crystal & space group & functional & result \\
\hline
Y11Ni4Al9 & Cmmm & r2SCAN & nearest neighbours (Y–Ni) 2.70 Å; nearest neighbours (Ni–Al) 2.78 Å; nearest neighbours (Y–Al) 3.06 Å \\
CuTiGe & I4/mmm, tetragonal & r2SCAN & lattice constant a 3.633 Å; lattice constant c 13.14 Å; density 7.049 g/cm³; mean distance to the nearest neighbour 2.545 Å \\